DFT results

Task: estimate the r²SCAN+rVV10 result for BaSe3 (space group Pc).
Answer: Vzz at the Ba nucleus -5.13 ×10²¹ V/m², (Vxx − Vyy)/Vzz at the Ba site 0.68, Ba quadrupolar coupling magnitude 29.3 MHz and frequency of the uppermost Ba NQR line 15.7 MHz

Q: What does DFT (r2SCAN) give for rhombohedral Sc2Zr2Rh3 (space group R-3m)?
A: The Vzz at the Sc nucleus is -3.58 ×10²¹ V/m², the (Vxx − Vyy)/Vzz at the Sc site is 0.00, the Sc quadrupolar coupling magnitude is 19.0 MHz, the frequency of the uppermost Sc NQR line is 4.08 MHz, the Vzz at the Zr nucleus is 6.10 ×10²¹ V/m² and the (Vxx − Vyy)/Vzz at the Zr site is 0.00.

Task: estimate the r²SCAN+rVV10 result for C4H7Cl3O (space group P21/c).
Answer: Vzz at the O nucleus -18.5 ×10²¹ V/m², (Vxx − Vyy)/Vzz at the O site 0.29, O quadrupolar coupling magnitude 11.4 MHz and frequency of the uppermost O NQR line 3.38 MHz

Q: What does DFT (r2SCAN) give for hexagonal NbCrB4 (space group P6/mmm)?
A: The Vzz at the Nb nucleus is 4.22 ×10²¹ V/m², the (Vxx − Vyy)/Vzz at the Nb site is 0.00, the Nb quadrupolar coupling magnitude is 32.7 MHz, the frequency of the uppermost Nb NQR line is 5.44 MHz, the Vzz at the Cr nucleus is 3.07 ×10²¹ V/m² and the (Vxx − Vyy)/Vzz at the Cr site is 0.00.

Task: estimate the DFT (r2SCAN) result for Zr3C2Sb (space group P63/mmc).
Answer: Vzz at the C nucleus 0.37 ×10²¹ V/m², (Vxx − Vyy)/Vzz at the C site 0.00, Vzz at the Sb nucleus -23.0 ×10²¹ V/m², (Vxx − Vyy)/Vzz at the Sb site 0.00, Sb quadrupolar coupling magnitude 302 MHz and frequency of the uppermost Sb NQR line 90.5 MHz

Q: What does DFT (r2SCAN) give for MoPd2Ge3 (space group Pmc21)?
A: The Vzz at the Mo nucleus is -2.91 ×10²¹ V/m², the (Vxx − Vyy)/Vzz at the Mo site is 0.31, the Mo quadrupolar coupling magnitude is 1.55 MHz and the frequency of the uppermost Mo NQR line is 0.455 MHz.

Q: What does DFT (r2SCAN) give for AuIn (space group P63/mmc)?
A: The Vzz at the In nucleus is 2.95 ×10²¹ V/m², the (Vxx − Vyy)/Vzz at the In site is 0.00, the In quadrupolar coupling magnitude is 55.1 MHz and the frequency of the uppermost In NQR line is 9.19 MHz.

Q: What does DFT (r2SCAN) give for tetragonal Y2HfPt9 (space group P4/mmm)?
A: The Vzz at the Y nucleus is 0.57 ×10²¹ V/m², the (Vxx − Vyy)/Vzz at the Y site is 0.00 and the (Vxx − Vyy)/Vzz at the Hf site is 0.00.

Task: estimate the DFT (r2SCAN) result for monoclinic Ac2MgSnS6 (space group P2_1/c).
Answer: Vzz at the Sn nucleus 6.14 ×10²¹ V/m² and (Vxx − Vyy)/Vzz at the Sn site 0.18

Q: What does DFT (r2SCAN) give for hexagonal Y3IrAl3SnGe (space group P-6)?
A: The Vzz at the Sn nucleus is -14.7 ×10²¹ V/m², the (Vxx − Vyy)/Vzz at the Sn site is 0.00, the Vzz at the Ge nucleus is -9.99 ×10²¹ V/m², the (Vxx − Vyy)/Vzz at the Ge site is 0.00, the Ge quadrupolar coupling magnitude is 47.4 MHz and the frequency of the uppermost Ge NQR line is 7.89 MHz.

Task: estimate the r²SCAN+U+rVV10 result for Fr2NaVCl6 (space group Fm-3m).
Answer: Vzz at the Fr nucleus 1.39 ×10²¹ V/m², (Vxx − Vyy)/Vzz at the Fr site 0.00, Vzz at the Na nucleus 0.00 ×10²¹ V/m², Vzz at the V nucleus 7.30 ×10²¹ V/m², (Vxx − Vyy)/Vzz at the V site 0.00 and V quadrupolar coupling magnitude 9.18 MHz

Q: What does r²SCAN+rVV10 give for trigonal KCdInBr6 (space group P-31c)?
A: The Vzz at the K nucleus is -0.51 ×10²¹ V/m², the (Vxx − Vyy)/Vzz at the K site is 0.00, the K quadrupolar coupling magnitude is 0.748 MHz, the frequency of the uppermost K NQR line is 0.374 MHz, the Vzz at the Cd nucleus is 0.46 ×10²¹ V/m² and the (Vxx − Vyy)/Vzz at the Cd site is 0.00.

Task: estimate the r²SCAN+rVV10 result for trigonal RbHgRuBr6 (space group P312).
Answer: Vzz at the Br nucleus -29.8 ×10²¹ V/m², (Vxx − Vyy)/Vzz at the Br site 0.88, Br quadrupolar coupling magnitude 223 MHz and frequency of the uppermost Br NQR line 125 MHz

Task: estimate the DFT (r2SCAN) result for orthorhombic PdIn6Sn2 (space group Amm2).
Answer: Vzz at the Pd nucleus -1.87 ×10²¹ V/m², (Vxx − Vyy)/Vzz at the Pd site 0.94, Pd quadrupolar coupling magnitude 29.8 MHz, frequency of the uppermost Pd NQR line 7.96 MHz, Vzz at the Sn nucleus -5.03 ×10²¹ V/m² and (Vxx − Vyy)/Vzz at the Sn site 0.70

Q: What does DFT (r2SCAN) give for YbRhSn (space group P-62m)?
A: The Vzz at the Sn nucleus is 1.45 ×10²¹ V/m² and the (Vxx − Vyy)/Vzz at the Sn site is 0.42.

Q: What does DFT (r2SCAN) give for Li2AgNpO6 (space group C2/m)?
A: The Vzz at the Li nucleus is 0.142 ×10²¹ V/m², the (Vxx − Vyy)/Vzz at the Li site is 0.12, the Li quadrupolar coupling magnitude is 0.138 MHz, the frequency of the uppermost Li NQR line is 0.069 MHz, the Vzz at the Ag nucleus is 3.50 ×10²¹ V/m² and the (Vxx − Vyy)/Vzz at the Ag site is 0.95.

Q: What does r²SCAN+U give for triclinic CuSn(BO3)2 (space group P-1)?
A: The Vzz at the Cu nucleus is -22.2 ×10²¹ V/m², the (Vxx − Vyy)/Vzz at the Cu site is 0.02, the Cu quadrupolar coupling magnitude is 118 MHz, the frequency of the uppermost Cu NQR line is 59.1 MHz, the Vzz at the Sn nucleus is -9.50 ×10²¹ V/m² and the (Vxx − Vyy)/Vzz at the Sn site is 0.15.

Task: estimate the DFT (r2SCAN) result for orthorhombic Sc6Ag5In (space group Cmmm).
Answer: Vzz at the In nucleus -1.93 ×10²¹ V/m², (Vxx − Vyy)/Vzz at the In site 0.35, In quadrupolar coupling magnitude 36.0 MHz and frequency of the uppermost In NQR line 5.93 MHz

Task: estimate the DFT (r2SCAN) result for Rb2AmTa2O7 (space group I4/mmm).
Answer: Vzz at the Rb nucleus 2.84 ×10²¹ V/m², (Vxx − Vyy)/Vzz at the Rb site 0.00, Rb quadrupolar coupling magnitude 9.18 MHz, frequency of the uppermost Rb NQR line 4.59 MHz, Vzz at the Ta nucleus -20.2 ×10²¹ V/m² and (Vxx − Vyy)/Vzz at the Ta site 0.00

Q: What does DFT (r2SCAN) give for monoclinic InGa3N4 (space group Cm)?
A: The Vzz at the In nucleus is -3.52 ×10²¹ V/m², the (Vxx − Vyy)/Vzz at the In site is 0.75, the In quadrupolar coupling magnitude is 65.7 MHz and the frequency of the uppermost In NQR line is 10.4 MHz.

Task: estimate the r²SCAN+rVV10 result for wurtzite indium arsenide.
Answer: Vzz at the In nucleus 0.38 ×10²¹ V/m², (Vxx − Vyy)/Vzz at the In site 0.00, In quadrupolar coupling magnitude 7.14 MHz, frequency of the uppermost In NQR line 1.19 MHz, Vzz at the As nucleus 0.74 ×10²¹ V/m² and (Vxx − Vyy)/Vzz at the As site 0.00

Q: What does DFT (r2SCAN) give for tetragonal Y2MnRuSi2 (space group P-4m2)?
A: The Vzz at the Y nucleus is -2.97 ×10²¹ V/m², the (Vxx − Vyy)/Vzz at the Y site is 0.41, the Vzz at the Mn nucleus is 1.65 ×10²¹ V/m², the (Vxx − Vyy)/Vzz at the Mn site is 0.00, the Mn quadrupolar coupling magnitude is 13.2 MHz and the frequency of the uppermost Mn NQR line is 3.95 MHz.

Task: estimate the r²SCAN+U result for LiCd2CrF8 (space group Cmmm).
Answer: Vzz at the Cr nucleus -1.09 ×10²¹ V/m², (Vxx − Vyy)/Vzz at the Cr site 0.32, Cr quadrupolar coupling magnitude 3.97 MHz and frequency of the uppermost Cr NQR line 2.02 MHz

Task: estimate the DFT (r2SCAN) result for monoclinic Ca2P2Se6 (space group P2_1/c).
Answer: Vzz at the Ca nucleus -1.13 ×10²¹ V/m², (Vxx − Vyy)/Vzz at the Ca site 0.78, Ca quadrupolar coupling magnitude 1.12 MHz, frequency of the uppermost Ca NQR line 0.224 MHz, Vzz at the P nucleus 0.30 ×10²¹ V/m² and (Vxx − Vyy)/Vzz at the P site 0.81